BiY₂O₂ (I4/mmm, #139) was studied in r2SCAN meta-GGA, where its volume of the conventional unit cell equals 201.9 Å³ and its number of atoms in the cell equals 10.
Within r²SCAN+rVV10, calcium indium sulfide (CaIn₂S₄) (Pnma, #62) is found to have a volume of the conventional unit cell of 599.5 Å³ and a number of formula units Z of 4.